DFT results

r2SCAN+rVV10 shifted to the HSE06 gap gives C6H18I4N2Pb [P21/c] a direct absorption onset at α = 1 μm⁻¹ of 2.81 eV, a theoretical absorption onset relative to the band gap of 0.01 eV, a direct absorption onset at α = 10 μm⁻¹ of 3.43 eV, a direct optical absorption coefficient α at λ = 589 nm of 0.00 per μm and a η_max of an ideal 0.5 μm thick solar cell (direct transitions only) of 6.6 %. r2SCAN shifted to the HSE06 gap predicts that RbNaBi2O4 [C2] has a direct absorption onset at α = 1 μm⁻¹ of 3.27 eV, a theoretical absorption onset relative to the band gap of 0.18 eV, a direct absorption onset at α = 10 μm⁻¹ of 4.16 eV, a direct optical absorption coefficient α at λ = 589 nm of 0.00 per μm and a η_max of an ideal 0.5 μm thick solar cell (direct transitions only) of 2.3 %. r2SCAN shifted to the HSE06 gap gives Gd3NbO7 [Pc] a direct absorption onset at α = 1 μm⁻¹ of 4.54 eV, a theoretical absorption onset relative to the band gap of 0.08 eV, a direct absorption onset at α = 10 μm⁻¹ of 5.34 eV, a direct optical absorption coefficient α at λ = 589 nm of 0.00 per μm and a η_max of an ideal 0.5 μm thick solar cell (direct transitions only) of 0.0 %. r2SCAN+U shifted to the HSE06 gap predicts that CoP2O6 [C2/c] has a direct absorption onset at α = 1 μm⁻¹ of 5.68 eV, a theoretical absorption onset relative to the band gap of 0.78 eV, a direct absorption onset at α = 10 μm⁻¹ of 8.11 eV, a direct optical absorption coefficient α at λ = 589 nm of 0.00 per μm and a η_max of an ideal 0.5 μm thick solar cell (direct transitions only) of 0.0 %.